Computed values

BiAlTeO6 in P-31c by HSE06 => net magnetic moment 0.00 μB/formula unit
MgInGaTe4 in R3m by r2SCAN => total magnetic moment 0.00 μB per formula unit
TlTaF6 in R-3m by HSE06 => magnetic moment 0.00 μB per formula unit
BiSn7O16 in Immm by r2SCANh => total spin moment 0.00 μB/formula unit
Mn6GaBi in P-6m2 by WC (remark: another spin order may be lower) => total magnetic moment per formula unit 10.46 μB
Cu2GaAlS4 in I-4 by r2SCAN => total spin moment 0.00 μB/formula unit
MoPF6 in R-3 by PBEsol (remark: another spin order may be lower) => total magnetic moment per formula unit 3.00 μB
CrBN2 in R-3m by r2SCAN => magnetic moment 0.00 μB/formula unit
V4Ru3Co in P4/mmm by optPBE-vdW (remark: another spin order may be lower) => total spin moment per formula unit 1.63 μB
Sc5Co4Si in P4/mmm by vdW-DF-cx (remark: another spin order may be lower) => magnetic moment 1.33 μB/formula unit
CaWP2 in P63/mmc by r2SCAN+rVV10 => net magnetic moment 0.00 μB per formula unit
LaNb8O14 in Pbam by r2SCAN => total spin moment 0.00 μB/formula unit
RaBa3(PF6)8 in Amm2 by HSE06+D3 => net magnetisation per formula unit 0.00 μ_B
Li2CaMo6Se8 in P-1 by r2SCAN => magnetic moment 0.00 μB per formula unit
delta-TiH2 by HSE06 => magnetic moment per formula unit 0.30 μB
monoclinic Sr2FeWO6 by HSE06 => total magnetic moment 0.00 μB per formula unit
Co6SiGe2 in P-62m by WC (remark: another spin order may be lower) => net magnetic moment 5.15 μB/formula unit
LaBeGe in P-6m2 by r2SCAN => magnetic moment 0.74 μB/formula unit
PbHfSi2O8 in Pmma by r2SCAN+rVV10 => total spin moment per formula unit 0.00 μB
Ru2Rh2Co in Immm by PBEsol (remark: another spin order may be lower) => total spin moment 0.87 μB per formula unit
KCrS2O8 in P-3 by PBEsol+U => magnetic moment 3.0 μB per formula unit
Mn2VS4 in Pnma by r2SCAN+rVV10 (remark: the magnetic order is undecided) => total magnetic moment per formula unit 6.00 μB
CrFePt6 in P4/mmm by vdW-DF-cx (remark: other calculations of this phase find no net moment) => total magnetic moment 7.30 μB/formula unit
Tl2Hg7Te10 in P-4m2 by PBE => magnetic moment 0.00 μB/formula unit